Computed values

- PbSiGe2 (C2/m): HSE06 formation energy per atom 0.21 eV atom⁻¹
- Cs3RbCu2As2 (Pm): r²SCAN formation energy per atom -0.43 eV atom⁻¹
- Ag3In8Ga (C2): PBEsol formation energy per atom -0.03 eV atom⁻¹
- Rb2CaPbO4 (P2/m): PBEsol formation energy per atom -1.69 eV atom⁻¹
- Rb5InC2O6F2 (Pm): SevenNet-l3i5 (machine-learned potential) formation energy per atom -1.87 eV atom⁻¹
- C8H8N2Br2 (C2/m): r²SCAN+rVV10 formation energy per atom 0.02 eV atom⁻¹
- In3Au4Zn (P4/mmm): PBEsol+D3(BJ) (remark: doubtful: it includes the strain energy of another functional's geometry) formation energy per atom -0.12 eV atom⁻¹
- CaHF (Pmc21): r²SCAN formation energy per atom -2.42 eV atom⁻¹
- Ca2MgPd2 (C2/c): r²SCAN formation energy per atom -0.65 eV atom⁻¹
- ordered In0.5Ga0.5P (Cm): r²SCAN formation energy per atom -0.41 eV atom⁻¹
- Y3GaOS (P21/m): r²SCAN formation energy per atom -2.03 eV atom⁻¹
- Au3PS4 (I-42m): PET-OMAD-S (machine-learned potential) formation energy per atom 0.03 eV atom⁻¹
- C16H15N3O2S (P-1): r²SCAN+rVV10 formation energy per atom -0.07 eV atom⁻¹
- SrCuNiP2 (I-4m2): rMS-RPBEl formation energy per atom -0.59 eV atom⁻¹
- Sc3ZnGa2 (P4/mmm): PET-OMat-S (machine-learned potential) formation energy per atom -0.53 eV atom⁻¹
- CsRbTe (F-43m): PBEsol formation energy per atom -1.01 eV atom⁻¹
- Na2Cu2Se3 (C2/m): r²SCAN formation energy per atom -0.67 eV atom⁻¹
- Rb2ThPbS4 (P2/m): PBEsol+SOC (remark: doubtful: it includes the strain energy of another functional's geometry) formation energy per atom -1.38 eV atom⁻¹
- ScAu2Al2 (Pbcm), no spin: r²SCAN formation energy per atom -0.66 eV atom⁻¹
- Cu2HgSnTeS3 (I-42m), disordered solid solution: r²SCAN+rVV10 formation energy per atom -0.30 eV atom⁻¹
- Y2Ir2In (Immm): r²SCAN formation energy per atom -0.85 eV atom⁻¹
- PtCuAg (I4mm): r²SCAN formation energy per atom -0.05 eV atom⁻¹
- LaMgAgZn (F-43m): r²SCAN formation energy per atom -0.30 eV atom⁻¹
- Mn3Al2Si3O12 (Ia-3d): optB86b-vdW formation energy per atom -2.57 eV atom⁻¹; vs measured: formation enthalpy = -5693.6 kJ/mol (spessartine, 298 K)
- UNpSbN2 (I4mm): r²SCAN formation energy per atom -1.48 eV atom⁻¹
- BiGeRuO7 (C2): r²SCAN+rVV10 formation energy per atom -1.15 eV atom⁻¹
- TlSnBr2F (Imm2): HSE06+D3 formation energy per atom -1.26 eV atom⁻¹
- BaSnS2 (Pmn21): r²SCAN+rVV10 formation energy per atom -1.43 eV atom⁻¹
- A15 Cr3Si: B3LYP formation energy per atom 0.05 eV atom⁻¹; vs measured: formation enthalpy = -30 kcal/mol (298 K)
- W2TiSe6 (P-6m2): r²SCAN+rVV10 formation energy per atom -0.78 eV atom⁻¹
- Rb3LaO3 (C2/m): r²SCAN+rVV10 formation energy per atom -2.04 eV atom⁻¹
- Al5P2Bi3 (Imm2): LDA (remark: doubtful: it includes the strain energy of another functional's geometry) formation energy per atom -0.13 eV atom⁻¹